r2SCAN+D4 run on Ga3AlN4 [#12] finished: volume of the unit cell = 144.1 Å³, number of atoms in the cell = 16
DFT (PBEsol) run on IrCo3GeSi3 [#6] finished: volume of the unit cell = 98.55 Å³, number of atoms in the cell = 8, volume per atom = 12.32 Å³
r2SCAN+rVV10 run on Ba3Bi4O12 [#229] finished: volume of the unit cell (Z = 2) = 620.2 Å³, volume per atom = 16.32 Å³
DFT (LDA) run on H2SO4 [#15] finished: volume of the unit cell (28 atoms) = 271.7 Å³, volume per atom = 9.702 Å³
DFT (r2SCAN) run on Zr5Nb3Cd2Al4 [#25] finished: volume of the unit cell = 267.4 Å³, number of atoms in the cell = 14
DFT (r2SCAN) run on HfSi [#65] finished: volume of the unit cell (Z = 2) = 69.89 Å³
PBE+D3 run on vacancy-ordered double perovskite Rb2SnCl6 [#225] finished: volume of the unit cell = 1101 Å³, number of formula units Z = 4
vdW-DF3-opt2 run on GeTe2O8 [#12] finished: volume of the unit cell = 284.2 Å³, number of atoms in the cell = 22, volume per atom = 12.92 Å³
DFT (r2SCAN) run on Rb2Pt3S4 [#69] finished: volume of the unit cell (Z = 4) = 914.4 Å³
hybrid DFT (HSE06) run on RuAl3 [P63/mmc] finished: volume of the unit cell (8 atoms) = 120.9 Å³
DFT (r2SCAN) run on GaAl3O6 [Cm] finished: volume of the unit cell = 192.0 Å³, number of atoms in the cell = 20, volume per atom = 9.600 Å³
HISS run on CaNi4Sb2 [#166] finished: volume of the unit cell (hexagonal axes, 21 atoms) = 353.9 Å³
DFT (PBEsol) run on BeCu2PbSe4 [#121] finished: volume of the unit cell (16 atoms) = 347.7 Å³
r2SCAN+rVV10 run on Cs3Np2OCl10 [I4/mmm] finished: volume of the unit cell = 1060 Å³, number of atoms in the cell = 32
DFT (PBEsol) run on MgCdZn2Te4 [Cm] finished: volume of the unit cell = 491.5 Å³, number of atoms in the cell = 16
LAK run on Pb [#225] finished: volume of the unit cell (4 atoms) = 140.9 Å³